DFT results

Formula & Symmetry & Functional & Result \\
\hline
rhombohedral SrMgAu$_{4}$Zn$_{2}$ & R$\bar{3}$m, No. 166 & DFT (r2SCAN) & interband ε2 (0.5 eV) 72; interband ε2 (0.75 eV) 35; interband ε2 (1 eV) 43; interband ε2 (1.25 eV) 32; interband ε2 (1.5 eV) 23; interband ε2 (2 eV) 11 \\
tetragonal ZrPd$_{7}$Sn$_{2}$ & I4/mmm, No. 139 & DFT (r2SCAN) & interband ε2 (0.5 eV) 47; interband ε2 (0.75 eV) 22; interband ε2 (1 eV) 17; interband ε2 (1.25 eV) 23; interband ε2 (1.5 eV) 29; interband ε2 (2 eV) 33 \\
rhombohedral Ir$_{2}$AuIn$_{4}$ & R$\bar{3}$m, No. 166 & DFT (r2SCAN) & interband ε2 (3 eV) 12; interband ε2 (5 eV) 5.3 \\
CaMgZn & P21/c & DFT (r2SCAN) & interband ε2 (0.5 eV) 112; interband ε2 (0.75 eV) 66; interband ε2 (1 eV) 39; interband ε2 (1.25 eV) 27; interband ε2 (1.5 eV) 20; interband ε2 (2 eV) 9.0 \\
orthorhombic Ag$_{4}$Au$_{8}$Si & Pmm2, No. 25 & DFT (r2SCAN) & interband ε2 (3 eV) 5.9; interband ε2 (5 eV) 4.7 \\
triclinic TaNb$_{3}$Mo & P$\bar{1}$, No. 2 & DFT (r2SCAN) & interband ε2 (0.5 eV) 87; interband ε2 (0.75 eV) 48; interband ε2 (1 eV) 27; interband ε2 (1.25 eV) 20; interband ε2 (1.5 eV) 19; interband ε2 (2 eV) 22 \\
orthorhombic Ho$_{2}$AlSi$_{2}$ & Immm, No. 71 & DFT (r2SCAN) & interband ε2 (3 eV) 16; interband ε2 (5 eV) 9.7 \\
Ba2Pt & Fm-3m & DFT (r2SCAN) & interband ε2 (3 eV) 4.5; interband ε2 (5 eV) 4.6 \\
orthorhombic SrSc$_{4}$O$_{6}$ & Cmcm, No. 63 & DFT (r2SCAN) & interband ε2 (3 eV) 0.60; interband ε2 (5 eV) 0.82 \\
tetragonal Ta$_{2}$WZn & P4/mmm, No. 123 & DFT (r2SCAN) & interband ε2 (0.5 eV) 44; interband ε2 (0.75 eV) 33; interband ε2 (1 eV) 35; interband ε2 (1.25 eV) 35; interband ε2 (1.5 eV) 36; interband ε2 (2 eV) 31 \\
tetragonal Ti$_{3}$Co$_{2}$Al & P4/mmm, No. 123 & DFT (r2SCAN) & interband ε2 (3 eV) 22; interband ε2 (5 eV) 7.6 \\
monoclinic La$_{4}$PdPTe$_{2}$ & P2/m, No. 10 & r2SCAN+rVV10 & interband ε2 (0.5 eV) 38; interband ε2 (0.75 eV) 24; interband ε2 (1 eV) 12; interband ε2 (1.25 eV) 7.1; interband ε2 (1.5 eV) 4.8; interband ε2 (2 eV) 5.0 \\
hexagonal HfRhIr & P6$_{3}$/mmc, No. 194 & DFT (r2SCAN) & interband ε2 (0.5 eV) 40; interband ε2 (0.75 eV) 35; interband ε2 (1 eV) 20; interband ε2 (1.25 eV) 16; interband ε2 (1.5 eV) 17; interband ε2 (2 eV) 21 \\
NbCo4Au & F-43m & DFT (r2SCAN) & interband ε2 (0.5 eV) 98; interband ε2 (0.75 eV) 47; interband ε2 (1 eV) 47; interband ε2 (1.25 eV) 40; interband ε2 (1.5 eV) 38; interband ε2 (2 eV) 24 \\
Ba2Sb2Te & I4/mmm & r2SCAN+rVV10 & interband ε2 (3 eV) 5.7; interband ε2 (5 eV) 9.5 \\
Y2Al3Si4 & Cmce & DFT (r2SCAN) & interband ε2 (3 eV) 24; interband ε2 (5 eV) 8.0 \\